First-principles data

| Compound | Space group | Theory | Remark | E$_{mix}$ (ref. Al$_2$Te$_3$ and Al$_2$S$_3$, both Cc) [meV per atom] |
|---|---|---|---|---|
| Al2Te2S | P1 | r2SCAN+D3(BJ) | doubtful: it includes the strain energy of another functional's geometry | 45.90 |